With r²SCAN, we obtain for Ba3AlO5 (barium aluminum oxide) (space group I4/mcm) a unit cell volume (36 atoms) of 609.5 Å³. Calculations on Zr6PtZn (space group Pm-3) with PBEsol yield a volume of the conventional unit cell (Z = 1) of 157.6 Å³. Calculations on stannite Cu2ZnGeS4 (space group I-42m) with r²SCAN yield a conventional cell volume (Z = 2) of 296.3 Å³. Calculations on Sc4CuO7 (scandium copper oxide) (space group C2/m) with MACE-MPA-0 (machine-learned potential) yield a cell volume (24 atoms) of 271.4 Å³ and a volume per atom of 11.31 Å³.